Computed values

fluorite-type CoF2, (110) surface, CoF2 termination above CoF2
functional: r²SCAN+U
outward relaxation of surface F atoms relative to the slab center: 0.03 Å
outward relaxation of surface Co atoms relative to the slab center: -0.17 Å

BaZn2(PO4)2 (space group P21/c), interstitial O
functional: r²SCAN with HSE06 band edges
zero-phonon energy for electron capture at a centre of charge 0: 3.11 eV
classical barrier for nonradiative electron capture in the 0 charge state: 0.01 eV

wurtzite BeTe (space group P63mc), (21-30) surface
functional: r²SCAN
specific surface energy: 0.41 J m⁻²

orthorhombic PdSiU (space group Pnma)
functional: r²SCAN
bulk resistivity times mean free path along the axis where the product is largest: 71.4 ×10⁻¹⁶ Ω m²

trigonal AuP2Pd (space group P-3m1), under 2 GPa pressure
functional: OFR2
DOS near E_F (about ±0.2 eV): 0.449 states/eV per atom
mean magnitude of the group velocity on the Fermi surface: 6.048 10⁵ m/s

monoclinic Br2Te2Zr (space group C2/m)
functional: r²SCAN+rVV10 shifted to the HSE06 gap
long-wavelength index of refraction: 2.93
ε_inf: 8.61
n(589 nm): 4.07
double refraction at long wavelengths: 0.668
refractive-index anisotropy at 589 nm: 2.404
photon energy at which the direct absorption coefficient reaches 1 μm⁻¹: 1.47 eV

banalsite (Al4BaNa2O16Si4) (space group Iba2), temperature: 600 K
functional: r²SCAN
a-axis lattice thermal conductivity: 1.8 W/m·K
κ_L along b: 2.0 W/m·K
κ_ph ∥ c: 2.2 W/m·K

monoclinic ordered Rb0.5K0.5InO (space group Cm)
functional: r²SCAN + SOC
VB spin splitting: 2 meV
spin-orbit-induced spin splitting in the conduction band: 5 meV

monoclinic AtK3O6Rb2 (space group C2/m)
functional: HSE
calculated E_g: 2.63 eV

tetragonal Cu2HgSe4Si (space group I-42m)
functional: r²SCAN
mean atomic volume: 22.5 Å³ per atom

hexagonal Cu2IrMg3Y3 (space group P-62m)
functional: r²SCAN
V_zz(Cu): 0.44 ×10²¹ V/m²
electric field gradient asymmetry η at the copper nucleus: 0.00
magnitude of the Cu quadrupole coupling constant: 2.36 MHz
maximum copper nuclear quadrupole resonance (NQR) frequency: 1.18 MHz

cubic CuHfRhZn (space group F-43m)
functional: SOGGA
remark: doubtful: it includes the strain energy of another functional's geometry
formation energy from the elements: -0.41 eV/atom

Cu2Al2SSe3 (space group P1)
functional: GGA-PBEsol
formation energy from the elements: -0.65 eV/atom

SbPS4 (space group P-1), interstitial H, in the growth that favours it most
functional: r²SCAN+rVV10 with HSE06 band edges
formation energy E_f of the defect with charge +1 for a Fermi level at the top of the valence band: -0.19 eV
formation energy E_f of the defect with charge 0 for a Fermi level at the top of the valence band: 1.76 eV
formation energy E_f of the defect with charge -1 for a Fermi level at the top of the valence band: 2.99 eV

tetragonal As3Ni12Si (space group P4/mmm)
functional: r²SCAN
DOS at the Fermi level: 0.74 per eV per atom

triclinic Ba2O9P2Te (space group P-1)
functional: GW (G0W0 from r²SCAN)
calculated E_g^dir: 6.36 eV
quasiparticle renormalization factor Z at the VBM: 0.79
quasiparticle renormalization factor Z at the CBM: 0.84
calculated SOC-corrected band gap: 6.29 eV
calculated smallest direct gap including spin–orbit coupling (SOC): 6.32 eV